DFT results

With r²SCAN, we obtain for RuB2 on InGaP2(001) an interfacial energy γ of 1.15 J m-2.
Calculations on CoFeTi6 (#38) with r²SCAN yield a theoretical density of 5.37 g cm⁻³.
With r²SCAN, we obtain for Ba4Nb2TeO12 (R3m) a Vzz at the Te nucleus of 7.94 ×10²¹ V/m² and a Te-site field-gradient asymmetry parameter of 0.00.
Calculations on B2CuRh5Zn2 (#127) with r²SCAN yield a Vzz at the Cu nucleus of -0.64 ×10²¹ V/m², a Cu-site field-gradient asymmetry parameter of 0.00, a magnitude of the Cu quadrupole coupling constant of 3.38 MHz, a frequency of the uppermost Cu NQR line of 1.69 MHz, a Vzz at the Zn nucleus of -1.33 ×10²¹ V/m² and a Zn-site field-gradient asymmetry parameter of 0.63.